Simulation summary

According to GFN1-xTB (tight binding), Al4PAs3 [P-43m] has a unit cell volume of 172.3 Å³ and a number of formula units Z of 1.

According to PBEsol, Ag4CuS2 [R-3m] has a unit cell volume (hexagonal axes) of 364.4 Å³, a number of formula units Z of 3 and a volume per atom of 17.35 Å³.

At the r²SCAN level, HgCd4SeTe4 [R3m] shows a unit cell volume (hexagonal axes) of 1019 Å³ and a number of atoms in the cell of 30.

According to r2SCAN+U+rVV10, Rb4VBr6 [R-3c] has a unit cell volume (hexagonal axes, Z = 6) of 2284 Å³.

According to LDA, Cs2SnF6 [Fm-3m] has a unit cell volume (Z = 4) of 695.2 Å³.

At the rev-vdW-DF2 level, TiSe3 [Cmcm] shows a unit cell volume (Z = 4) of 344.7 Å³.

At the rev-vdW-DF2 level, Ba2C2Te [C2/m] shows a unit cell volume of 306.1 Å³ and a number of atoms in the cell of 10.

According to LDA, SnWSe4 [P-6m2] has a unit cell volume of 132.4 Å³ and a number of atoms in the cell of 6.

At the PBEsol level, PbSnZr2O6 [P4/mmm] shows a unit cell volume of 141.3 Å³ and a number of atoms in the cell of 10.

At the r²SCAN level, A15 Nb3Sn shows a unit cell volume of 149.1 Å³ and a number of formula units Z of 2.

According to SevenNet-0 (machine-learned potential), MnFeNi4Ga2 [P4/mmm] has a unit cell volume of 95.65 Å³ and a number of atoms in the cell of 8.

At the r²SCAN level, NaBa3Ge4 [Pmmn] shows a unit cell volume (Z = 2) of 502.9 Å³.

According to r²SCAN, Rh4Zn3Sn [I4/mmm] has a unit cell volume of 225.3 Å³ and a number of atoms in the cell of 16.

At the r²SCAN level, Li4BaTe3 [P4/mmm] shows a unit cell volume (Z = 1) of 213.3 Å³ and a volume per atom of 26.66 Å³.

According to r²SCAN, Mn2CuGa [Fm-3m] has a unit cell volume of 219.0 Å³ and a number of atoms in the cell of 16.

At the r²SCAN level, BaAu11 [I41/amd] shows a unit cell volume of 969.1 Å³ and a number of atoms in the cell of 48.